Computed values

r2SCAN+rVV10 gives RbNiNpSe3 (P21/m) an electrons per atom (filled shells, Rb 4p) of 6.0, a band centre from the Fermi level (filled shells, Rb 4p) of -11.28 eV, an electrons per atom (filled shells, Ni 3d) of 8.7, a band centre from the Fermi level (filled shells, Ni 3d) of -2.17 eV, an electrons per atom (filled shells, Np 6d) of 2.2 and an electrons per atom (filled shells, Np 5f) of 4.1.
r²SCAN predicts that RbKSnCl<sub>6</sub> (I-4) has a density of 2.925 g/cm³, a mean distance to the nearest neighbour of 2.658 Å, a lattice constant a of 7.099 Å, a lattice constant c of 10.28 Å and a mean distance from the Sn site to its 6 nearest neighbours of 2.448 Å.
rev-vdW-DF2 predicts that WTe<sub>3</sub>Se<sub>8</sub> (R-3m) (remark: without LO-TO splitting) has a top optical phonon of 203 cm-1.
r²SCAN predicts that BiAuOSe (P21) has a mean Bader basin volume (Bi) of 19.9 Å³, a mean Bader basin volume (Au) of 28.5 Å³, a mean Bader basin volume (O) of 13.6 Å³ and a mean Bader basin volume (Se) of 28.3 Å³.
r²SCAN predicts that HfSiO4 (I41/amd) has a bulk modulus of 237 GPa.
In experiments on Ga2O3 (β, C2/m), the thermal conductivity is 21 W/(m K). PBEsol predicts that Ga2O3 (R-3) has a lowest optical phonon at the zone centre (negative if imaginary) of 133.2 cm⁻¹, a mean lattice thermal conductivity at 300 K of 7.545 W/(m K), a lattice thermal conductivity across the c axis at 300 K of 8.301 W/(m K), a lattice thermal conductivity along the c axis at 300 K of 6.033 W/(m K) and a mean lattice thermal conductivity at 300 K with a single isotope of each element of 7.572 W/(m K).
r2SCAN+U predicts that Li<sub>4</sub>CrW<sub>2</sub>SbO<sub>12</sub> (P1) has a nearest neighbours (W–O) of 1.87 Å, a nearest neighbours (Li–O) of 1.93 Å, a nearest neighbours (Sb–O) of 1.94 Å and a nearest neighbours (Cr–O) of 1.96 Å.
DD-RSH-CAM gives oxygen-site silicon in C-type scandium oxide (remark: further charges may be stable) a transition level above valence band (+4/+3) of 4.58 eV, a transition level below conduction band (+4/+3) of 2.71 eV, a transition level above valence band (+3/0) of 4.75 eV, a transition level below conduction band (+3/0) of 2.53 eV, a transition level above valence band (0/-1) of 5.86 eV and a transition level below conduction band (0/-1) of 1.43 eV.
HSE06 predicts that Mo<sub>2</sub>VC (P6<sub>3</sub>/mmc) has a density of states within about 0.2 eV of the Fermi level of 0.447 states/eV per atom, a spin polarisation near the Fermi level of 7.14 % and a largest spin moment on one atom of 1.722 μB.
r2SCAN+U gives perovskite GdVO<sub>3</sub> a percent change of axes for 1 percent of volume (a) of 0.32, a percent change of axes for 1 percent of volume (b) of 0.33 and a percent change of axes for 1 percent of volume (c) of 0.35.
r2SCAN+U predicts that Pb5Cu(SeO3)4Cl4 (C2/c) has a mean field temperature of 35 K, a Curie Weiss temperature of -35 K, a magnon bandwidth of 18 meV and a fastest magnon speed of 15 km/s.
r²SCAN gives Mg<sub>2</sub>BN<sub>2</sub>Br (C2/c) (600 K) a frequency below which heat is carried (50%) of 88 cm-1 and a frequency below which heat is carried (90%) of 364 cm-1.